Task: estimate the BEEF-vdW result for α-samarium metal.
Answer: volume of the unit cell (hexagonal axes, 9 atoms) 306.4 Å³ and volume per atom 34.05 Å³

Task: estimate the r²SCAN result for Mg2CaS3 (#71).
Answer: cell volume 233.5 Å³, number of atoms in the cell 12 and volume per atom 19.46 Å³

Q: What does r²SCAN give for Mo3PtS4Te4 (R3m)?
A: The unit-cell volume (hexagonal axes, 36 atoms) is 822.2 Å³.

Q: What does GGA-PBEsol give for In5As4Sb (#160)?
A: The unit-cell volume (hexagonal axes) is 906.4 Å³ and the number of formula units Z is 3.

Q: What does PBE+D3 give for Cd2MgTe3 (#119)?
A: The unit cell volume (12 atoms) is 418.4 Å³.

Task: estimate the PET-OMat-S (machine-learned potential) result for MoWTa2P4 (#6).
Answer: volume of the unit cell 123.7 Å³ and number of formula units Z 1

Q: What does DFT-LDA give for CdLiP (#166)?
A: The unit-cell volume (hexagonal axes, 18 atoms) is 323.2 Å³.

Q: What does HSE give for ScTlSe2O8 (P-3m1)?
A: The unit cell volume (Z = 1) is 217.4 Å³.

Task: estimate the r²SCAN result for Ru3ZrO8 (#71).
Answer: cell volume V 264.9 Å³, number of atoms in the cell 24 and volume per atom 11.04 Å³

Task: estimate the GGA-PBEsol result for PtZrGe (#62).
Answer: volume of the unit cell 201.5 Å³ and number of formula units Z 4

Q: What does PET-MAD-S 1.6 (machine-learned potential) give for Ge7Si9 (P3m1)?
A: The unit-cell volume is 340.6 Å³, the number of atoms in the cell is 16 and the volume per atom is 21.29 Å³.

Task: estimate the r²SCAN result for Ni6SbTe2 (#107).
Answer: unit cell volume (Z = 2) 272.8 Å³